Simulation summary

Li2Pb2O5 in P21/m
functional: r2SCAN
conventional cell volume (Z = 2): 239.9 Å³

CuAuMnGeSe$_{4}$ in I$\bar{4}$
functional: PBEsol
conventional cell volume (16 atoms): 366.1 Å³